Calculations on Li₂Ni₂Mo₃O₁₂ (C2/c) with r²SCAN+U yield a unit cell volume of 1011 Å³, a number of atoms in the cell of 76 and a volume per atom of 13.30 Å³.

With PBEsol, we obtain for Pd₄Cu₃In₂ (C2/m) a unit cell volume of 263.5 Å³, a number of atoms in the cell of 18 and a volume per atom of 14.64 Å³.